OsO4 (osmium oxide) (space group I-42m) (under 2 GPa) was studied in SCAN+rVV10, where its calculated bandgap energy equals 3.15 eV. Within r²SCAN, BaThO3 (barium thorium oxide) (space group Pnma) is found to have a calculated bandgap energy of 4.71 eV.